| Crystal | Symmetry | System | Method | Result |
|---|---|---|---|---|
| Hf2MnFeIr2Al2 | P-4m2 | - | SCAN+rVV10 | density of states within about 0.2 eV of the Fermi level 0.595 states/eV per atom; spin polarisation near the Fermi level -5.80 %; largest spin moment on one atom 3.353 μB |
| Na₂UTe₂O₁₀(001) surface | C2/m | O-terminated, with Te beneath | r2SCAN | surface energy 0.72 J/m² |
| Lu₃BiO₆ | Ia3̄ | - | HSE06 | calculated least direct gap 3.46 eV; calculated band gap with spin-orbit coupling 3.15 eV |
| SrCa5S6 | C2/m | at 600 K | r2SCAN | median free path (heat carriers) 21 nm; median speed (heat carriers) 3.3 km/s; median lifetime (heat carriers) 6.2 ps |